Simulation summary

When Tb2MgS4 (Fd-3m) is calculated with r2SCAN, the unit cell volume is 1395 Å³, the number of formula units Z is 8 and the volume per atom is 24.91 Å³.
When cubic CaZrO3 (Pm-3m) is calculated with SevenNet-0 (machine-learned potential), the unit-cell volume (Z = 1) is 72.11 Å³ and the volume per atom is 14.42 Å³.
We ran PET-OMat-S (machine-learned potential) on Mg3Y4Ag (P4/mmm) and found that its unit-cell volume is 211.8 Å³ and its number of atoms in the cell is 8.
We ran PBEsol on ordered In0.875Al0.125Sb (Amm2) and found that its volume of the unit cell is 1086 Å³ and its number of atoms in the cell is 32.